DFT results

According to DFT-PBEsol, TaMo5Pt2 [P-4m2, no. 115] has a unit-cell volume (8 atoms) of 124.1 Å³.
At the rigid-ion Morse (force field) level, ordered Ba0.5Sr0.5Zn2O3 [C2/m, no. 12] shows a unit cell volume (24 atoms) of 301.0 Å³.
At the SevenNet-0 (machine-learned potential) level, TaTiFe4 [F-43m, no. 216] shows a conventional cell volume (Z = 4) of 307.6 Å³ and a volume per atom of 12.82 Å³.
At the PET-OMat-S (machine-learned potential) level, Hf4ZnGa [P4/mcc, no. 124] shows a volume of the unit cell of 236.5 Å³ and a number of formula units Z of 2.
At the DFT-PBE level, TiNb [R-3m, no. 166] shows a conventional cell volume (hexagonal axes, Z = 3) of 107.9 Å³.
According to DFT-r2SCAN, Ca2AgReO6 [P21/c] has a volume of the conventional unit cell of 256.4 Å³ and a number of formula units Z of 2.
At the DFT-PBEsol level, SrAu2SnS4 [I222, no. 23] shows a cell volume (Z = 2) of 391.8 Å³ and a volume per atom of 24.48 Å³.
At the MACE-MPA-0 (machine-learned potential) level, LuYAl2O6 [P4/mmm, no. 123] shows a cell volume V (10 atoms) of 100.0 Å³.
According to DFT-r2SCAN, La12Ni6Sn [Im-3, no. 204] has a conventional cell volume (Z = 2) of 1071 Å³.
At the r2SCAN+D3(BJ) level, Ti4ZrS10 [P-3m1, no. 164] shows a unit cell volume of 296.4 Å³ and a number of formula units Z of 1.
At the DFT-PBEsol level, Rb2HCl [P4/mmm] shows a conventional cell volume of 128.9 Å³ and a number of atoms in the cell of 4.
At the DFT-PBEsol level, PbAl2SnO6 [I-42m, no. 121] shows a unit cell volume (20 atoms) of 210.7 Å³ and a volume per atom of 10.54 Å³.
According to PBEsol+U, AgCuAlInSe4 [I-4, no. 82] has a unit cell volume of 385.1 Å³ and a number of atoms in the cell of 16.
According to HSE12, ScPd2Ga [P4/mmm] has a cell volume V (4 atoms) of 64.87 Å³.
According to r2SCAN+U, WMo2O6 [P42/mnm, no. 136] has a unit-cell volume (Z = 2) of 213.7 Å³.
At the DFT (LDA) level, ZrCuSn [P63mc, no. 186] shows a unit cell volume of 107.5 Å³ and a number of atoms in the cell of 6.
At the DFT-r2SCAN level, CsRbYInO4 [P2/m] shows a unit cell volume (Z = 1) of 136.3 Å³.
According to DFT-PBEsol, MgZnAl4O8 [F-43m] has a unit cell volume of 535.5 Å³ and a number of formula units Z of 4.
According to TPSS, CuGaAl [F-43m, no. 216] has a unit-cell volume of 188.3 Å³ and a number of formula units Z of 4.
According to r2SCAN+SOC, Hf4Zn2In5 [P2/m, no. 10] has a cell volume (Z = 1) of 223.6 Å³ and a volume per atom of 20.33 Å³.
According to optB88-vdW, Mn3Rh [Pm-3m, no. 221] has a unit-cell volume (Z = 1) of 46.21 Å³.
At the DFT-r2SCAN level, Sr2RhSe3F [P4/mmm, no. 123] shows a volume of the conventional unit cell (14 atoms) of 373.9 Å³ and a volume per atom of 26.71 Å³.
At the DFT-PBEsol level, Co2AgAl [P3m1, no. 156] shows a unit-cell volume (4 atoms) of 52.30 Å³ and a volume per atom of 13.07 Å³.
At the MACE-MPA-0+D3(BJ) (machine-learned potential) level, MgMnTe2 [P-4m2, no. 115] shows a unit cell volume of 128.9 Å³ and a number of atoms in the cell of 4.
According to MACE-MPA-0 (machine-learned potential), MnCr2TeO8 [Cmmm] (remark: not the ground state) has a unit-cell volume of 256.7 Å³ and a number of atoms in the cell of 24.
According to DFT-r2SCAN, NaNbF6 (sodium hexafluoroniobate) [Fm-3m, no. 225] has a cell volume V of 582.4 Å³ and a number of formula units Z of 4.
According to DFT-r2SCAN, Sc2SeS [R3m] has a unit cell volume (hexagonal axes) of 228.1 Å³ and a number of atoms in the cell of 12.
At the DFT (LDA) level, Y3ScO6 [R3, no. 146] shows a unit cell volume (hexagonal axes) of 394.8 Å³ and a number of formula units Z of 3.
At the DFT-PBE level, BaV4P4 [Cmce, no. 64] shows a cell volume of 644.0 Å³, a number of formula units Z of 4 and a volume per atom of 17.89 Å³.
According to r2SCAN+rVV10, ordered ZrI1.5Cl0.5 [P21/m, no. 11] has a volume of the unit cell of 358.4 Å³, a number of atoms in the cell of 12 and a volume per atom of 29.87 Å³.
According to DFT-r2SCAN, Zn3N2 (zinc nitride) [Fmmm, no. 69] has a cell volume (Z = 4) of 233.4 Å³.
According to revPBE, Co2FeMg [Fm-3m] has a unit-cell volume of 202.4 Å³ and a number of atoms in the cell of 16.